[r2SCAN+U] FeZrO4 (space group P-1) (remark: the magnetic order is undecided): magnetic moment = 0.50 μB per formula unit
[r2SCAN+rVV10] Ba4SnS5 (space group I4): magnetic moment = 0.00 μB per formula unit
[r²SCAN] Co2Mn2O7 (space group Fdd2) (remark: another spin order may be lower): magnetic moment = 2.00 μB per formula unit
[r2SCAN+rVV10] Rb2MgGeBr6 (space group P21/c): magnetic moment = 0.00 μB per formula unit
[GGA-PBEsol] CeAuSn (space group P63mc) (remark: other calculations of this phase find no net moment): magnetic moment = 0.99 μB per formula unit
[GGA-PBE] Fe7Co4Si5 (space group Amm2): magnetic moment = 15.92 μB per formula unit
[r²SCAN] marcasite-type RuP2 (space group Pnnm): magnetic moment = 0.00 μB per formula unit
[r2SCAN+rVV10] CsBiSe2 (space group C2/c): magnetic moment = 0.00 μB per formula unit
[r²SCAN] Nb2Ru7Co3 (space group Pm) (remark: another spin order may be lower): magnetic moment = 3.86 μB per formula unit
[r2SCAN+U] AgZnF3 (space group P4/mmm): magnetic moment = 0.00 μB per formula unit
[r²SCAN] Hf3Os2InBi (space group I4/mmm): magnetic moment = 0.00 μB per formula unit
[r2SCAN+U] Li4CrO4 (space group Cmcm): magnetic moment = 2.00 μB per formula unit
[r²SCAN] RbTiF4 (space group Imma): magnetic moment = 0.00 μB per formula unit
[r2SCAN+rVV10] InTaSe2 (space group P-6m2): magnetic moment = 0.00 μB per formula unit
[r2SCAN+rVV10] LaZrPN4 (space group Cmcm): magnetic moment = 0.00 μB per formula unit
[GGA-PBEsol] TiP (space group P63/mmc): magnetic moment = 0.20 μB per formula unit
[GGA-PBE] RuFe (space group Pm-3m) (remark: other calculations of this phase find no net moment): magnetic moment = 2.99 μB per formula unit
[r²SCAN] SrCa(O2)2 (space group P4/mmm): magnetic moment = 0.00 μB per formula unit
[HSE] Mg3MnS4 (space group P-43m): magnetic moment = 0.00 μB per formula unit
[r²SCAN] LaPt3Si2 (space group P6/mmm): magnetic moment = 0.00 μB per formula unit
[PBEsol+SOC] CrAu2 (space group I4/mmm): magnetic moment = 0.00 μB per formula unit
[GGA-PBE] YBi2O4Cl (space group P4/mmm): magnetic moment = 0.00 μB per formula unit
[GGA-PBE] PrSiB3 (space group P4/mbm) (remark: 4f moments left out): magnetic moment = 0.00 μB per formula unit
[r²SCAN] Ti5Au4 (space group C2/m) (remark: the magnetic order is undecided): magnetic moment = 0.00 μB per formula unit
[r²SCAN] Ba4Lu6O13 (space group Iba2): magnetic moment = 0.00 μB per formula unit
[r²SCAN] Na2CeInS4 (space group P2/m): magnetic moment = 0.98 μB per formula unit
[r²SCAN] Hf2NbO6 (space group P21/c): magnetic moment = 0.00 μB per formula unit
[r²SCAN] Ti6Sb2N (space group P-3m1) (remark: the magnetic order is undecided): magnetic moment = 0.4 μB per formula unit
[optB86b-vdW] PdPb3Bi2 (space group P4/mmm): magnetic moment = 0.00 μB per formula unit
[r2SCAN+rVV10] CsY2Ga2Te2 (space group P-3m1): magnetic moment = 0.00 μB per formula unit
[r²SCAN] RbAu (space group Pm-3m): magnetic moment = 0.00 μB per formula unit
[LDA] Mn2Al2Ge (space group P-3m1) (remark: another spin order may be lower): magnetic moment = 3.73 μB per formula unit